Task: estimate the r²SCAN+U result for UVO₅ in Pbcm (at 600 K).
Answer: third- to second-order force ratio F3/F2 in percent at classical thermal displacements 20, four-phonon percentage of the total scattering rate of heat-carrying phonons 14 and percentage contribution of tunneling to thermal conductivity 23

Q: What does r2SCAN give for La₃InO₃ in C2/m?
A: The C_abs/V of a small sphere in water (400–700 nm) is 23 μm²/μm³ and the C_abs/V of a small sphere in water (700–1350 nm) is 8.4 μm²/μm³.

Q: What does HSE06 give for Rb₂HgPb in Cmcm?
A: The calculated smallest direct gap is 0.61 eV, the calculated SOC-corrected band gap is 0.56 eV and the calculated min. direct gap (incl. SOC) is 0.72 eV.

Q: What does Boltzmann equation in r²SCAN+rVV10 give for chalcopyrite AgGaTe₂ (temperature: 300)?
A: The r2SCAN BTE lattice thermal conductivity at 300 K, averaged over x, y and z is 1.57 W/m·K, the worst-direction phonon thermal conductivity kph at 300 K (Boltzmann transport, r2SCAN) is 1.52 W/m·K, the κL anisotropy (max/min) at 300 K from the r²SCAN phonon BTE is 1.05, the r2SCAN Boltzmann-equation mean phonon linewidth relative to frequency at 300 K is 3.32 % and the relative coherence contribution to the lattice thermal conductivity at 300 K (BTE, r2SCAN) is 5.75 %.
When it is measured, the thermal conductivity is 1 W/(m K) (chalcopyrite, 300 K).

Q: What does r²SCAN+rVV10 give for amorphous indium-gallium-selenium-sulfur (20 at.% In, 8 at.% Ga, 6 at.% Se and 66 at.% S) (remark: a learned potential made the glass)?
A: The mass density ρm is 3.55 g/cm³.

Task: estimate the r²SCAN+rVV10 with HSE06 band edges result for Fm-3m Li2Te(111) on F-43m InP(110).
Answer: valence-band edge of Li₂Te above that of InP -0.425 eV and conduction-band edge of Li₂Te above that of InP 1.11 eV

Q: What does r2SCAN give for Co₇Zn in Fm3̄m?
A: The average Bader volume of Co is 11.2 Å^3 and the average Bader volume of Zn is 10.9 Å^3.

Task: estimate the r²SCAN+rVV10 result for Au(O₂)F₄ in P1̄.
Answer: magnetisation μ0M 0.12 T